Simulation summary

HISS run on tetragonal Ti-Zr-Rh compound Ti₄ZrRh [P4/mmm] finished: calculated band gap = 0.00 eV
HSE06 run on monoclinic Rb₂NaYBr₆ (rubidium sodium yttrium bromide) [P2₁/c] finished: calculated band gap = 5.74 eV